Calculated properties

- Al4P2BiSb in P-4m2: PET-OMAD-S (machine-learned potential) unit cell volume (Z = 1) 199.6 Å³, volume per atom 24.95 Å³
- BeWB in P4/nmm: DFT (r2SCAN) unit-cell volume 56.58 Å³, number of atoms in the cell 6
- Ta2Mg2O7 in Fd-3m: DFT (PBEsol) volume of the conventional unit cell (88 atoms) 1056 Å³
- Ba2CuO2Cl in P63mc: r²SCAN+rVV10 unit-cell volume (Z = 2) 296.4 Å³, volume per atom 24.70 Å³
- Cs2MnNbSe4 in Fddd: r²SCAN+rVV10 unit cell volume 2177 Å³, number of formula units Z 8, volume per atom 34.02 Å³
- Y2S3 in R-3c: DFT (r2SCAN) unit cell volume (hexagonal axes, 30 atoms) 762.1 Å³
- PdSrP in Amm2: HISS conventional cell volume 131.5 Å³, number of formula units Z 2, volume per atom 21.92 Å³
- GaCr3 in Pm-3n: DFT (PBEsol) cell volume V (Z = 2) 93.27 Å³
- Ga2TeS in R-3m: DFT (PBE) conventional cell volume (hexagonal axes) 264.4 Å³, number of formula units Z 3, volume per atom 22.03 Å³
- η-Sn4Au in Ccce: DFT-LDA unit cell volume 491.6 Å³, number of formula units Z 4
- Sn3PbTe4 in Cmmm: DFT (PBEsol) unit-cell volume (Z = 2) 506.9 Å³
- ZrRbCsI6 in F-43m: MACE-MPA-0 (machine-learned potential) unit cell volume 1706 Å³, number of atoms in the cell 36, volume per atom 47.40 Å³
- K2Te in P63/mmc: DFT-LDA volume of the conventional unit cell 203.8 Å³, number of atoms in the cell 6, volume per atom 33.97 Å³
- Al2PdIr2FeTi2 in P-4m2: hybrid DFT (HSE06) unit cell volume 110.7 Å³, number of formula units Z 1, volume per atom 13.84 Å³
- La2OS2 in P21/c: DFT (r2SCAN) conventional cell volume 455.8 Å³, number of atoms in the cell 20, volume per atom 22.79 Å³
- Pd2LiH2 in Immm: DFT (r2SCAN) volume of the unit cell (10 atoms) 96.10 Å³